- ordered Hg₀.₄Cd₀.₆S (#160): PET-MAD-S 1.6 (machine-learned potential) V/N 25.7 A^3/atom
- NbRu₄Al₃ (#65): PBEsol V/N 13.8 A^3/atom
- Ru5NiSi6 (C2/m), +2% uniaxial strain along [010]: SevenNet-l3i5 (machine-learned potential) V/N 12.7 A^3/atom
- Lu₆NpO₁₂ (#148): r²SCAN V/N 13.3 A^3/atom
- ScSiSe₃ (#148): r2SCAN+rVV10 V/N 24.3 A^3/atom
- HfNbCu₂ (#160): r²SCAN V/N 15.5 A^3/atom
- PaCu₅ (#216): r²SCAN V/N 14.2 A^3/atom
- RbSr₂IO₆ (#148): r²SCAN V/N 16.5 A^3/atom